formula	space group	system	functional	remark	result	measured
C16H12FNO2S	P-1, no. 2	-	r2SCAN+rVV10	-	E above hull 281 meV per atom; atomization energy per atom 5.15 eV per atom; ρ_calc 1.56 g/cm3	-
kesterite Cu2ZnSnSe4	I-4, no. 82	under +3% shear between [110] and [001]	DFT-HSE06	-	calculated direct band gap 0.858 eV; strain energy 2.474 meV per atom; shear stress 1.121 GPa	unstrained Cu2ZnSnSe4 (tetragonal, I-4): band gap = 1.0 eV
Ba2YCr2F11	P32	-	DFT-HSE06	-	calculated band gap Eg 4.27 eV	-
Mo9 Ta1 Ti2	Immm, no. 71	-	vdW-DF-C09	doubtful: it includes the strain energy of another functional's geometry	E_mix (ref. TiMo3 and TaMo3, both Immm) -2.733 meV per atom	-
Pt3 Rb4 S5	R3c, no. 161	-	DFT-r2SCAN	-	κL along the highest-κ direction at 300 K (r2SCAN, BTE) 0.59 W/m·K	-
Bi1 Cl5 O20 Rb2	P-1, no. 2	-	DFT-r2SCAN	-	conduction-band density-of-states effective mass 13 mₑ; electron effective density of states (Nc) at 300 K 1.2e+21 cm⁻³; energy separation between the two lowest conduction bands 0.00 eV; DOS effective mass m*_DOS (holes) 23 mₑ; Nv at 300 K 2.8e+21 cm⁻³; valence-band separation Ev1 − Ev2 0.03 eV	-
CeU2O6	Immm	-	r2SCAN+U	-	Ce 5d orbital occupancy per atom 1.3; DOS-weighted average of E − EF over occupied Ce 5d states -4.92 eV; Ce 4f orbital occupancy per atom 0.9; DOS-weighted average of E − EF over occupied Ce 4f states -1.97 eV; U 6d orbital occupancy per atom 1.4; DOS-weighted average of E − EF over occupied U 6d states -5.16 eV	-
Ca1 Pb2 Sn1 Te4	P2/m, no. 10	-	DFT-r2SCAN	doubtful	electron effective mass m* 0.14 mₑ	-
Mg7Al10	R-3m	-	DFT-r2SCAN	-	Re(ε) at 633 nm -34; imaginary part of the relative permittivity at 633 nm 29	-
Al4 Ga3 N8 Sc1	P3m1, no. 156	-	DFT-HSE06	-	calculated band gap Eg 3.97 eV	-
As2 Ni6 Sr1	P4/mmm, no. 123	-	DFT-r2SCAN	-	net magnetization 0.23 Bohr magnetons per atom	-
Se3 Sn2	P-3m1, no. 164	isolated sheet, N = 2 layers	optB88-vdW	-	cleavage energy Ecl 0.42 J m-2	-
rhombohedral AgBiSe2	R-3m, no. 166	H at an interstitial site (H_i)	DD-RSH-CAM	-	(+/0) charge transition level above the VBM 0.68 eV; (+/0) charge transition level below the CBM 0.00 eV	-
Ga1 O6 Pm1 Te1	P-31c, no. 163	-	DFT-r2SCAN	-	hole effective mass in the ab plane 7.0 mₑ; hole mass parallel to the c-axis 4.6 mₑ	-
Ba2 Pd5 Sn3	Ibam, no. 72	-	DFT-r2SCAN	-	V/N 23.5 A^3/atom	-
Cr1 Ho1 O3	Pnma, no. 62	-	r2SCAN+U	-	maximum phonon frequency 710 cm^-1; mean phonon frequency 366 cm^-1; Debye temperature from the mean lattice vibrational frequency 703 K; width of the largest phonon bandgap 83 cm^-1; zero-point energy correction 68.1 meV per atom; specific heat cv at 298 K 0.356 J g⁻¹ K⁻¹	-